First-principles data

SbAs3Se6 (No. 11), Ge-for-As substitution, 2e site (0.91, 0.25, 0.15) | r2SCAN+rVV10 with HSE06 band edges | unpaired-spin count for q = 0 1 | unpaired-spin count for q = -1 0.00
LaPdGe2Si (No. 107), (100) face, t_film = 11.1 Å | HSE12s | electronic DOS in a window of about ±0.2 eV centered on the Fermi energy 0.347 states/eV per atom
BaCa2LaNi (No. 123) | r2SCAN meta-GGA | mean Bader charge on barium atoms 0.51 e | mean Bader charge on calcium atoms 1.11 e | mean Bader charge on lanthanum atoms 0.11 e | mean Bader charge on nickel atoms -2.63 e
NaLiGeBr4 (No. 74) | r2SCAN+rVV10 | b-axis electron effective mass 0.29 m0 | electron effective mass along the a axis 0.92 m0 | electron effective mass along c 1.3 m0
clinokurchatovite CaMgB2O5 | r2SCAN meta-GGA | bulk elastic modulus 111 GPa
chalcopyrite AgGaSe2 (I-42d), Tm on Ag's site, in the growth that favours it most | r2SCAN with HSE06 band edges (remark: further charges may be stable) | E_form (EF at midgap) 1.49 eV
Pt2O3 (Cmmm) | r2SCAN meta-GGA | imaginary part of the interband dielectric function at 3 eV 9.5 | imaginary part of the interband dielectric function at 5 eV 4.4
Hf2(CN2)N2 (P-3m1), Al on Hf's site | DD-RSH-CAM | E(0/+1) - E_VBM 0.46 eV | donor ionization energy (0/+1) 3.52 eV | acceptor ionization energy (-1/0) 0.67 eV | E_CBM - E(-1/0) 3.31 eV
MnCrB2 (No. 13), 2:2 superlattice | r2SCAN meta-GGA | electronic DOS in a window of about ±0.4 eV centered on the Fermi energy 0.653 states/eV per atom | near-EF spin polarization 32.89 % | highest spin moment of any atom 2.114 Bohr magnetons
Pr2ZnGeO6 (R-3) | r2SCAN meta-GGA | electron effective mass 0.52 m0
Cmcm InBr(110)/P2_1/c LaTaO4(100) interface | r2SCAN+rVV10 | separation work 0.511 J/m² | shortest interfacial contact distance 2.23 Å | interface dipole potential step ΔV 0.570 eV
Ca3SnI2 (No. 71) | r2SCAN with spin–orbit coupling | valence-band spin splitting 0.00 meV | spin-splitting parameter α of the valence band 0.00 eV Å | conduction-electron spin splitting 0.00 meV | k-linear conduction-band spin-splitting coefficient 0.00 eV Å
YRh2GeSi (I4mm) | r2SCAN meta-GGA | temperature coefficient of resistance (TCR) at room temperature 0.38 % per K | specific electrical resistance at 77 K 3.2 μΩ-cm | resistivity of a 8 nm nanowire along the most favorable of the three axes at room temperature 25 μΩ-cm | current-weighted MFP at room temperature 7.8 nm | Drude relaxation time at room temperature 12 fs | electronic thermal conductivity from the Wiedemann–Franz law at room temperature 32 W/mK
UCuAs2 (P4/nmm) | DFT (PBEsol) | S-wave velocity of the polycrystalline material 2.346 km s⁻¹ | Debye characteristic temperature from elastic data 298.3 K
BaAg2AlTe4 (No. 121) | r2SCAN+rVV10 | principal component of the electric field gradient at the aluminum site 0.51 ×10²¹ V/m² | EFG asymmetry (Al) 0.00 | unsigned quadrupole coupling constant (QCC) of Al 1.79 MHz | max. NQR freq. (Al) 0.537 MHz | principal component of the electric field gradient at the tellurium site -32.0 ×10²¹ V/m² | EFG asymmetry (Te) 0.45
Sr2ScAlSe5 (No. 36) | r2SCAN+rVV10 | NN Al–Se separation 2.33 Å | NN Sc–Se separation 2.60 Å | NN Sr–Se separation 3.07 Å
Pd3SbAs (No. 12) | r2SCAN meta-GGA | Drude plasma energy ħΩ_p 3.69 eV | r.m.s. Fermi speed 5.40 ×10⁵ m/s | product of electrical resistivity ρ and carrier mean free path λ 21.1 ×10⁻¹⁶ Ω m² | min. plasma freq. 3.07 eV | largest principal plasma frequency 4.13 eV | electrical resistivity times electron mean free path (ρ·λ) for transport along the best axis 17.3 ×10⁻¹⁶ Ω m²
LaY3Te4 (No. 65) | r2SCAN+rVV10 | electronic DOS in a window of about ±0.4 eV centered on the Fermi energy 0.598 states/eV per atom
Lu2Si2O7 (C2/m) | r2SCAN meta-GGA | Lu 5d orbital occupancy per atom 1.1 | centre of gravity of the occupied Lu 5d states with respect to the top of the valence band -2.89 eV | Lu 4f orbital occupancy per atom 14 | centre of gravity of the occupied Lu 4f states with respect to the top of the valence band -1.47 eV | Si 3p orbital occupancy per atom 0.9 | centre of gravity of the occupied Si 3p states with respect to the top of the valence band -4.12 eV
Ba3Cu2Si4 (No. 12) | r2SCAN meta-GGA | maximum ρλ over the transport axes 42.1 ×10⁻¹⁶ Ω m²
ScCu2Zn (No. 194) | r2SCAN meta-GGA | average volume per atom 15.1 Å³/atom
CaMg2N2 (calcium magnesium nitride) (No. 164), Ca vacancy | r2SCAN with HSE06 band edges (remark: further charges may be stable) | E(-2/-1) - E_VBM 0.71 eV | E_CBM - E(-2/-1) 2.54 eV
Sc3HfC2Se2 (No. 156) | r2SCAN meta-GGA | average volume per atom 16.2 Å³/atom
Fd-3m ZnAl2O4(111)/P3_121 GeO2(10-10) interface | r2SCAN+rVV10 | shortest interfacial contact distance 1.83 Å